DFT results

When Hf2Zr4MnSn2 (space group #38) is calculated with MACE-MPA-0 (machine-learned potential) (remark: doubtful: it relaxed to a cell whose proportions differ from the given one's by over 8%), the cell volume V (18 atoms) is 384.1 Å³.